Computed values

At the r2SCAN+rVV10 level, CsNaNbCl6 in P-31c shows a unit-cell volume (18 atoms) of 601.2 Å³.